With PBE+D3(BJ), we obtain for Pt3S6Se2Ta (space group P2/m) (under biaxial strain of -1% in the (100) plane) a longest distance from Pt to its first shell of neighbours of 2.536 Å and a strain normal to the (100) plane of 1.346 %.